Computed values

- MnNi5As [No. 123]: r²SCAN, harmonic ω_max (r2SCAN) 332 cm-1, minimum r2SCAN phonon frequency at cell-doubling zone-boundary points (negative if imaginary) 78 cm-1, first phonon band gap edge ratio from r2SCAN (upper/lower, 1 when there is no gap) 1, volumetric lattice heat capacity C_V/V at 298 K from r2SCAN harmonic phonons 3.172 MJ/(m³·K)